{"compound": "HfZrSiGe", "space_group": "Pmm2", "method": "PBE", "cell volume [Å³]": 149.0, "number of formula units Z": 2}
{"compound": "monoclinic Ga4P3Sb", "space_group": "Cm", "method": "SevenNet-l3i5 (machine-learned potential)", "cell volume [Å³]": 364.3, "number of formula units Z": 2}
{"compound": "rhombohedral C6Si5Ti", "space_group": "R3", "method": "PET-OMAD-S (machine-learned potential)", "cell volume (hexagonal axes, Z = 3) [Å³]": 388.2}
{"compound": "PdSe2Br6", "space_group": "P-1", "method": "r²SCAN+rVV10", "cell volume [Å³]": 271.3, "number of formula units Z": 1}
{"compound": "AgSb2Te4", "space_group": "R-3m", "method": "SCAN+rVV10", "cell volume (hexagonal axes) [Å³]": 610.6, "number of formula units Z": 3, "volume per atom [Å³]": 29.08}
{"compound": "orthorhombic NiSiTi", "space_group": "Pnma", "method": "CHGNet 0.3.0 (machine-learned potential)", "cell volume (Z = 4) [Å³]": 159.1}
{"compound": "hexagonal GeMgSc", "space_group": "P-62m", "method": "r2SCAN", "cell volume (Z = 3) [Å³]": 176.6, "volume per atom [Å³]": 19.62}
{"compound": "rhombohedral AsPPbZn", "space_group": "R3m", "method": "PET-OMat-S (machine-learned potential)", "cell volume (hexagonal axes, 12 atoms) [Å³]": 314.0, "volume per atom [Å³]": 26.17}
{"compound": "monoclinic As3BaRb", "space_group": "C2/m", "method": "r²SCAN+rVV10", "cell volume [Å³]": 661.6, "number of atoms in the cell": 20}
{"compound": "tetragonal C2CaO6Zn", "space_group": "I-42d", "method": "r2SCAN", "cell volume [Å³]": 454.8, "number of atoms in the cell": 40}
{"compound": "tetragonal Ba4S5Sn", "space_group": "I4", "method": "r²SCAN+rVV10", "cell volume [Å³]": 626.0, "number of formula units Z": 2, "volume per atom [Å³]": 31.30}
{"compound": "tetragonal Mn4N3", "space_group": "I4/mmm", "method": "r2SCAN", "cell volume (14 atoms) [Å³]": 141.5}